First-principles data

## potassium gallium oxide (K2Ga4O7) (space group P-31m), neutral O vacancy
r2SCAN+rVV10 with the RPA's correction results
RPA-corrected oxygen vacancy formation energy: 4.94 eV